TeSe2 (space group R-3m), (0001) surface, ending in Se over Te by r2SCAN+rVV10 => energy per unit area to cleave the crystal 20.3 meV Å⁻², isotropic surface stress f (tensile positive) 0.1 N/m
La<sub>3</sub>CuGeSe<sub>7</sub> (space group P6<sub>3</sub>), for T = 600 K by r2SCAN+rVV10 => lattice thermal conductivity along the a axis within a single 100 nm grain 0.75 W/m·K, lattice thermal conductivity along the b axis within a single 100 nm grain 0.75 W/m·K, c-axis lattice thermal conductivity of a single 100 nm grain 0.88 W/m·K
RbWSbO<sub>6</sub> (space group Ima2) by r2SCAN => density-of-states mass of conduction electrons 1.9 m_0, N<sub>C</sub> (300 K) 6.6e+19 per cm³, E<sub>CB2</sub> − E<sub>CB1</sub> 0.60 eV, hole effective mass 3.7 m_0, m<sub>h</sub>* (DOS) 5.8 m_0, valence band effective density of states N<sub>v</sub> at 300 K 3.5e+20 per cm³
Li<sub>5</sub>AgO<sub>4</sub> (space group C2/m) by TM => CBM effective mass 0.97 m_0
AgMnF4 (space group P2_1/c) by r2SCAN+U => r.m.s. amplitude of vibration of fluorine parallel to the a axis at 298 K 0.135 Å, √⟨u_b²⟩ of F at 298 K 0.133 Å, root-mean-square displacement of fluorine along the c axis at 298 K 0.132 Å
CaMgPd (space group Pnma) by r2SCAN => a-axis resistivity at 300 K 9.8 μΩ·cm, resistivity ρ<sub>b</sub> at T = 300 K 8.5 μΩ·cm, electrical resistivity along the c axis at 300 K 12 μΩ·cm
beta-Ba<sub>2</sub>TiO<sub>4</sub>, Sm<sub>Ba</sub> defect, on the 4e position, fractional coordinates 0.03, -0.0, 0.3 by HSE06 (remark: 4f levels left out) => trap level E<sub>t</sub> − E<sub>v</sub> (+1/0) 5.00 eV, trap depth E<sub>c</sub> − E<sub>t</sub> (+1/0) 0.77 eV
sellaite (MgF<sub>2</sub>), for T = 600 K by r2SCAN => phonon frequency below which 50% of the heat is carried 162 cm⁻¹, phonon frequency below which 90% of the heat is carried 342 cm⁻¹
NbReSeTe<sub>3</sub> (space group P3m1) by rVV10 (remark: doubtful: two programs disagree under rVV10) => mean density of states in a window of roughly ±0.2 eV centred on E<sub>F</sub> 0.833 states/eV per atom, maximum site-projected spin moment 0.247 μ_B
NdNpO<sub>2</sub>I<sub>2</sub> (space group P4mm) by r2SCAN+rVV10 => M<sub>tot</sub> (excl. 4f) 0.00 μB per formula unit
SrNi4Bi12 (space group Im-3) by r2SCAN+rVV10 => shear modulus of elasticity 24.9 GPa, tensile modulus 66.8 GPa, Poisson coefficient 0.34, density 10.5 g/cc, bulk modulus B 70.3 GPa, universal anisotropy factor A<sub>U</sub> 0.74
Ba<sub>2</sub>ZnRuO<sub>6</sub> (space group Fm-3m) by r2SCAN => nearest-neighbour bond length d(Ru–O) 1.93 Å, nearest-neighbour bond length d(Zn–O) 2.11 Å, nearest-neighbour bond length d(Ba–O) 2.85 Å
GeSi (space group Pmma), at 300 K by r2SCAN => median phonon mean free path for heat conduction 400 nm, median v<sub>g</sub> of heat-carrying phonons 3.3 km s⁻¹, median lifetime of the phonons responsible for heat conduction 110 ps
Hg<sub>4</sub>CdAs<sub>2</sub>I<sub>4</sub> (space group P2<sub>1</sub>) by r2SCAN => r2SCAN band gap without spin-orbit coupling 1.10 eV
Rh3Zn2In2 (space group C2/m) by r2SCAN => interband ε<sub>2</sub> at 0.5 eV 35, interband ε<sub>2</sub> at 0.75 eV 25, interband ε<sub>2</sub> at 1 eV 22, interband ε<sub>2</sub> at 1.25 eV 20, interband ε<sub>2</sub> at 1.5 eV 19, interband ε<sub>2</sub> at 2 eV 16
WSeS (space group P-6m2), 2 + 2 superlattice by r2SCAN+D3(BJ) => density 8.504 g/cc, average nearest-neighbor distance 2.467 Å, length of lattice vector a 3.229 Å, unit-cell edge length c 12.75 Å, mean Se–neighbor distance (3 nearest neighbors) 2.516 Å, mean S–neighbor distance (3 nearest neighbors) 2.419 Å
RuH (space group Fm-3m) by LDA => mean density of states in a window of roughly ±0.2 eV centred on E<sub>F</sub> 0.571 states/eV per atom, average Fermi velocity 6.043 10⁵ m/s
Ga<sub>2</sub>TeS<sub>2</sub> (space group Cc), for T = 600 K by r2SCAN+rVV10 => third-order force as a percentage of the second-order force for classical thermal displacements 25, percent of heat-carrying phonon scattering due to four-phonon processes 25, percent of lattice heat conduction due to interband phonon tunneling 7
Fr<sub>2</sub>SiP<sub>2</sub> (space group Ibam) by HSE06 => theoretical E<sub>g</sub>^dir 2.27 eV, theoretical band gap including spin-orbit coupling 1.81 eV, theoretical spin-orbit-corrected direct band-gap energy 2.27 eV
Sc3Pt2Zn (space group P-3m1) by r2SCAN => partial DOS of Sc 3d states at E<sub>F</sub> per eV and Sc atom 0.64, partial DOS of Pt 5d states at E<sub>F</sub> per eV and Pt atom 0.22, partial DOS of Zn 3d states at E<sub>F</sub> per eV and Zn atom 0.009
ordered Zr<sub>0.5</sub>Ti<sub>0.5</sub>Pd<sub>7</sub> (space group P4/mmm) by r2SCAN => spectral width of the indefinite-permittivity range 0.00 eV, average interband ε₂ between 800 and 2500 nm 42
Co<sub>3</sub>OF<sub>5</sub> (space group P-1) by HSE06 => maximum absolute local magnetic moment on Co (atomic-sphere integration) 2.86 μ_B, maximum absolute local magnetic moment on O (atomic-sphere integration) 0.36 μ_B
MnPt(001)/AgCuS(010) interface by r2SCAN+rVV10 with HSE06 band edges (remark: this method failed a lab check: a barrier's change between two metals on one substrate) => n-type Schottky barrier 0.38 eV, p-type Schottky barrier 0.75 eV
CdSe<sub>0.4375</sub>S<sub>0.5625</sub>/ZnTe<sub>0.4375</sub>Se<sub>0.5625</sub> heterostructure (substrate: InP(001)) by HSE06 + SOC => conduction-band offset (ZnTe0.4375Se0.5625 minus CdSe0.4375S0.5625) 0.928 eV, valence-band offset (CdSe0.4375S0.5625 minus ZnTe0.4375Se0.5625) -0.740 eV, theoretical E<sub>g</sub>(CdSe0.4375S0.5625) 1.697 eV, theoretical E<sub>g</sub>(ZnTe0.4375Se0.5625) 1.885 eV
Cr(PO<sub>4</sub>)F (space group P-1) by r2SCAN+U => magnetic ordering (Curie) temperature 47 K, mean-field ordering temperature 63 K, T<sub>CW</sub> 63 K, bandwidth of the spin-wave dispersion 29 meV, spin wave stiffness parameter D<sub>sw</sub> 61 meV Å², A<sub>ex</sub> 0.61 pJ/m
MgZrAl (space group P-62m) by r2SCAN => stiffness matrix element C<sub>11</sub> 166 GPa, stiffness matrix element C<sub>12</sub> 36.0 GPa, stiffness matrix element C<sub>13</sub> 58.9 GPa, stiffness matrix element C<sub>33</sub> 138 GPa, stiffness matrix element C<sub>44</sub> 88.3 GPa
Li4CuAl3O8 (space group R-3m) by r2SCAN => VB1–VB2 splitting in the spin channel of the VBM 0.39 eV
CaBi<sub>6</sub>V<sub>4</sub>O<sub>20</sub> (space group P-1), F<sub>O</sub> defect, Wyckoff position 2i (0.25, 0.19, 0.76), at the chemical potential limit that most favours the defect by r2SCAN with HSE06 band edges => defect formation energy E^f for a mid-gap Fermi level 0.22 eV
CaAlTaO<sub>5</sub> (space group C2/c), holes in the valence band by HSE06 + SOC => thermoelectric power at 300 K and a carrier density of 1e+18 cm⁻³ 688 uV/K, thermoelectric power at 300 K and a carrier density of 1e+19 cm⁻³ 490 uV/K, thermoelectric power at 300 K and a carrier density of 1e+20 cm⁻³ 295 uV/K, thermoelectric power at 300 K and a carrier density of 1e+21 cm⁻³ 122 uV/K
Ta4CS5 (space group C2/m) by r2SCAN (remark: metallic, and in good metals electrons carry most of the heat) => B/G ratio 1.42, longitudinal acoustic velocity 4.60 km s⁻¹, transverse speed of sound 2.77 km s⁻¹, Debye-averaged speed of sound 3.06 km s⁻¹, Debye temperature T<sub>D</sub> 353 K, minimum lattice thermal conductivity κ<sub>min</sub> 0.85 W/m·K
SrMgAu2Al (space group I-4m2) by r2SCAN => density of states at the Fermi energy 0.52 per eV per atom
Mg<sub>2</sub>ZnAl<sub>2</sub> (space group P2/m) by r2SCAN => ΔH<sub>f</sub> 0.03 eV atom⁻¹